{"compound": "Pr2S5Zr", "space_group": "Pnma", "system": "calculated at 300 K", "method": "r2SCAN", "50% thermal conductivity accumulation frequency at 100 nm grain size [1/cm]": 56, "90% thermal conductivity accumulation frequency at 100 nm grain size [1/cm]": 148}
{"compound": "layered perovskite Ca2Nb2O7", "space_group": "P21", "system": "calculated at 600 K", "method": "r2SCAN", "50% thermal conductivity accumulation frequency at 100 nm grain size [1/cm]": 68, "90% thermal conductivity accumulation frequency at 100 nm grain size [1/cm]": 362}
{"compound": "BiLaO4", "space_group": "P21/c", "system": "calculated at 600 K", "method": "r2SCAN", "50% thermal conductivity accumulation frequency at 100 nm grain size [1/cm]": 57, "90% thermal conductivity accumulation frequency at 100 nm grain size [1/cm]": 192}
{"compound": "B2MnO6Ti", "space_group": "R-3", "system": "calculated at 300 K", "method": "r²SCAN+U", "50% thermal conductivity accumulation frequency at 100 nm grain size [1/cm]": 126, "90% thermal conductivity accumulation frequency at 100 nm grain size [1/cm]": 276}
{"compound": "AsFO4Th", "space_group": "C2/m", "system": "calculated at 300 K", "method": "r2SCAN", "50% thermal conductivity accumulation frequency at 100 nm grain size [1/cm]": 54}
{"compound": "CuGeS7Y3", "space_group": "P63", "system": "calculated at 300 K", "method": "r2SCAN", "50% thermal conductivity accumulation frequency at 100 nm grain size [1/cm]": 48, "90% thermal conductivity accumulation frequency at 100 nm grain size [1/cm]": 112}
{"compound": "HfLaO6Ta", "space_group": "P-31c", "system": "calculated at 600 K", "method": "r2SCAN", "50% thermal conductivity accumulation frequency at 100 nm grain size [1/cm]": 56, "90% thermal conductivity accumulation frequency at 100 nm grain size [1/cm]": 225}
{"compound": "HfNd2S5", "space_group": "Pnma", "system": "calculated at 600 K", "method": "r2SCAN", "50% thermal conductivity accumulation frequency at 100 nm grain size [1/cm]": 51, "90% thermal conductivity accumulation frequency at 100 nm grain size [1/cm]": 128}
{"compound": "Ca2Ni3O8", "space_group": "C2/m", "system": "calculated at 600 K", "method": "r²SCAN+U", "50% thermal conductivity accumulation frequency at 100 nm grain size [1/cm]": 114, "90% thermal conductivity accumulation frequency at 100 nm grain size [1/cm]": 275}
{"compound": "CMnN2", "space_group": "R-3m", "system": "calculated at 300 K", "method": "r2SCAN", "50% thermal conductivity accumulation frequency at 100 nm grain size [1/cm]": 116, "90% thermal conductivity accumulation frequency at 100 nm grain size [1/cm]": 245}
{"compound": "NiO6RuY2", "space_group": "P21/c", "system": "calculated at 600 K", "method": "r²SCAN+U", "50% thermal conductivity accumulation frequency at 100 nm grain size [1/cm]": 80, "90% thermal conductivity accumulation frequency at 100 nm grain size [1/cm]": 274}
{"compound": "Mn3O4", "space_group": "I41/amd", "system": "calculated at 300 K", "method": "r²SCAN+U", "50% thermal conductivity accumulation frequency at 100 nm grain size [1/cm]": 97, "90% thermal conductivity accumulation frequency at 100 nm grain size [1/cm]": 334}
{"compound": "Ag2AlBSe4", "space_group": "I-4", "system": "at 300 K", "method": "r2SCAN", "50% thermal conductivity accumulation frequency at 100 nm grain size [1/cm]": 40, "90% thermal conductivity accumulation frequency at 100 nm grain size [1/cm]": 160}
{"compound": "MgO6V2", "space_group": "C2/m", "system": "calculated at 300 K", "method": "r2SCAN", "50% thermal conductivity accumulation frequency at 100 nm grain size [1/cm]": 131, "90% thermal conductivity accumulation frequency at 100 nm grain size [1/cm]": 644}
{"compound": "Cu2GeSe3", "space_group": "Cc", "system": "at 300 K", "method": "r2SCAN", "50% thermal conductivity accumulation frequency at 100 nm grain size [1/cm]": 41, "90% thermal conductivity accumulation frequency at 100 nm grain size [1/cm]": 97}
{"compound": "Pb2Ge(SeO3)4", "space_group": "P21/c", "system": "at 600 K", "method": "r2SCAN", "50% thermal conductivity accumulation frequency at 100 nm grain size [1/cm]": 33, "90% thermal conductivity accumulation frequency at 100 nm grain size [1/cm]": 277}